AgBi4F13 (I-4, no. 82) by r2SCAN → 50 K vibrational entropy 68 J/(mol K), 100 K vibrational entropy 185 J/(mol K), 200 K vibrational entropy 396 J/(mol K), 298 K vibrational entropy 549 J/(mol K), 600 K vibrational entropy 846 J/(mol K), 1000 K vibrational entropy 1071 J/(mol K)